crystal; space group; system; theory; remark; surface energy per unit area [J/m^2]
vanadium hafnium tantalum carbide VHfTaC3; I4mm; (100) surface, 7.8 Å film; PBEsol; -; 3.32
zinc tantalum oxide ZnTa2O6; P42/mnm; (100) surface, outermost layer 3 O, subsurface ZnTa2; r2SCAN; -; 1.10
magnesium zinc platinum oxide MgZnPtO4; P4122; (102) surface; r2SCAN; may be polar; 1.91
CrMo2CN2; P-6m2; (11-20) surface, 4.2 Å film; r2SCAN; -; 2.86
Na6Cd2O2(O2)3; R3m; (11-20) surface; r2SCAN+rVV10; perhaps lowered by a distortion; 0.91
calcium manganese gallium germanide CaMn6GaGe5; P-6m2; (10-10) surface; r2SCAN; -; 1.08
iron chromium oxide FeCrO3; R-3; (10-11) surface, outermost layer O, subsurface Fe; r2SCAN+U; -; 2.11
Cs5HF4 (110); I4/m; 13.4 Å film; optPBE-vdW; doubtful: it includes the strain energy of another functional's geometry; 0.32
Bi4GeTe7; P-3m1; (10-14) surface; r2SCAN+rVV10; -; 0.41
blossite (Cu2V2O7); -; (120) surface; r2SCAN; may be polar; 0.59
Zn5In2Te8; P2; (120) surface; r2SCAN+rVV10; may be polar; 0.48
CdTe; Pbca; (010) surface, 18.4 Å film; HISS+SOC; doubtful: it includes the strain energy of another functional's geometry; 0.18
Ba-Pt compound BaPt5; P6/mmm; (10-10) surface; r2SCAN; -; 1.46
indium gallium aluminum antimonide InGa3AlSb5; Cm; (010) surface, 4.4 Å film; GAM; doubtful: it includes the strain energy of another functional's geometry; 0.28
Tl2RaGeTe4 (110); P21/c; -; r2SCAN; -; 0.20
Nb-Ga compound Nb3Ga; P4/mmm; (100) surface; r2SCAN; -; 1.97